crystal & symmetry & method & bulk modulus K [GPa] \\
\hline
Mn3NiPt4 & Cmmm, no. 65 & DFT (r2SCAN) & 189 \\